First-principles data

Calculations on AlZn2CuSe4 (I-42m) with DFT-r2SCAN yield an isochoric heat capacity (50 K) of 63.2 J/(mol K), an isochoric heat capacity (100 K) of 125.6 J/(mol K), an isochoric heat capacity (200 K) of 172.8 J/(mol K), an isochoric heat capacity (298 K) of 186.4 J/(mol K), an isochoric heat capacity (600 K) of 196.0 J/(mol K) and an isochoric heat capacity (1000 K) of 198.4 J/(mol K).
Calculations on NaSr3Be3B3O9F4 (R3m) with DFT-r2SCAN yield an isochoric heat capacity (50 K) of 67 J/(mol K), an isochoric heat capacity (100 K) of 170 J/(mol K), an isochoric heat capacity (200 K) of 299 J/(mol K), an isochoric heat capacity (298 K) of 380 J/(mol K), an isochoric heat capacity (600 K) of 494 J/(mol K) and an isochoric heat capacity (1000 K) of 540 J/(mol K).
With DFT-r2SCAN, we obtain for ordered Mg0.5Cd0.5S (I4_1/amd) an isochoric heat capacity (50 K) of 12.6 J/(mol K), an isochoric heat capacity (100 K) of 29.6 J/(mol K), an isochoric heat capacity (200 K) of 42.8 J/(mol K), an isochoric heat capacity (298 K) of 46.4 J/(mol K), an isochoric heat capacity (600 K) of 49.0 J/(mol K) and an isochoric heat capacity (1000 K) of 49.6 J/(mol K).
Calculations on BiLa3O7 (Cmcm) with DFT-r2SCAN yield an isochoric heat capacity (50 K) of 50 J/(mol K), an isochoric heat capacity (100 K) of 116 J/(mol K), an isochoric heat capacity (200 K) of 196 J/(mol K), an isochoric heat capacity (298 K) of 230 J/(mol K), an isochoric heat capacity (600 K) of 262 J/(mol K) and an isochoric heat capacity (1000 K) of 270 J/(mol K).
With r²SCAN+U, we obtain for FeCaTeO6 (P312) (remark: Force constants that were fitted to randomly displaced supercells do give a clearly imaginary mode, which these waves may have missed) an isochoric heat capacity (50 K) of 20.7 J/(mol K), an isochoric heat capacity (100 K) of 63.0 J/(mol K), an isochoric heat capacity (200 K) of 128.7 J/(mol K), an isochoric heat capacity (298 K) of 166.5 J/(mol K), an isochoric heat capacity (600 K) of 206.1 J/(mol K) and an isochoric heat capacity (1000 K) of 217.8 J/(mol K).
With r²SCAN+rVV10, we obtain for AuSr2Sb (Fm-3m) an isochoric heat capacity (50 K) of 63.2 J/(mol K), an isochoric heat capacity (100 K) of 87.2 J/(mol K), an isochoric heat capacity (200 K) of 96.4 J/(mol K), an isochoric heat capacity (298 K) of 98.0 J/(mol K), an isochoric heat capacity (600 K) of 99.2 J/(mol K) and an isochoric heat capacity (1000 K) of 99.6 J/(mol K).
Calculations on Mg2Co3CrS8 (R-3m) with DFT-r2SCAN yield an isochoric heat capacity (50 K) of 34 J/(mol K), an isochoric heat capacity (100 K) of 127 J/(mol K), an isochoric heat capacity (200 K) of 253 J/(mol K), an isochoric heat capacity (298 K) of 300 J/(mol K), an isochoric heat capacity (600 K) of 336 J/(mol K) and an isochoric heat capacity (1000 K) of 344 J/(mol K).
With DFT-r2SCAN, we obtain for LaSc3S6 (P21/m) an isochoric heat capacity (50 K) of 42 J/(mol K), an isochoric heat capacity (100 K) of 125 J/(mol K), an isochoric heat capacity (200 K) of 203 J/(mol K), an isochoric heat capacity (298 K) of 227 J/(mol K), an isochoric heat capacity (600 K) of 243 J/(mol K) and an isochoric heat capacity (1000 K) of 247 J/(mol K).
Calculations on Bi2MgSr2 (Cmc2_1) with r²SCAN+rVV10 yield an isochoric heat capacity (50 K) of 66.0 J/(mol K), an isochoric heat capacity (100 K) of 100.0 J/(mol K), an isochoric heat capacity (200 K) of 117.0 J/(mol K), an isochoric heat capacity (298 K) of 121.0 J/(mol K), an isochoric heat capacity (600 K) of 124.0 J/(mol K) and an isochoric heat capacity (1000 K) of 124.5 J/(mol K).
Calculations on SrHI (strontium hydride iodide) (P4/nmm) with r²SCAN+rVV10 yield an isochoric heat capacity (50 K) of 29.4 J/(mol K), an isochoric heat capacity (100 K) of 42.6 J/(mol K), an isochoric heat capacity (200 K) of 50.1 J/(mol K), an isochoric heat capacity (298 K) of 56.4 J/(mol K), an isochoric heat capacity (600 K) of 67.5 J/(mol K) and an isochoric heat capacity (1000 K) of 72.0 J/(mol K).
Calculations on Ba2LuSbO6 (Fm-3m) with DFT-r2SCAN yield an isochoric heat capacity (50 K) of 48 J/(mol K), an isochoric heat capacity (100 K) of 108 J/(mol K), an isochoric heat capacity (200 K) of 173 J/(mol K), an isochoric heat capacity (298 K) of 205 J/(mol K), an isochoric heat capacity (600 K) of 236 J/(mol K) and an isochoric heat capacity (1000 K) of 244 J/(mol K).
With DFT-r2SCAN, we obtain for GeIrSe (P21) an isochoric heat capacity (50 K) of 15.3 J/(mol K), an isochoric heat capacity (100 K) of 42.9 J/(mol K), an isochoric heat capacity (200 K) of 63.9 J/(mol K), an isochoric heat capacity (298 K) of 69.6 J/(mol K), an isochoric heat capacity (600 K) of 73.5 J/(mol K) and an isochoric heat capacity (1000 K) of 74.4 J/(mol K).